r2SCAN gives BiCd3GaO6 (No. 160) a formation energy relative to the convex hull of 100 meV atom⁻¹, a cohesion energy of 3.67 eV atom⁻¹, a crystallographic density Dx of 7.13 g/cm³ and an E_form (SOC) of -1.313 eV atom⁻¹.
r2SCAN gives K2Na2NpO4 (C2/m) a formation energy relative to the convex hull of 41 meV atom⁻¹, a cohesion energy of 4.37 eV atom⁻¹, a crystallographic density Dx of 4.44 g/cm³ and an E_form (SOC) of -2.197 eV atom⁻¹.